Calculated properties

crystal; symmetry; method; unit cell volume [Å³]; number of atoms in the cell
YPaPt4; Amm2; r2SCAN; 232.7; 12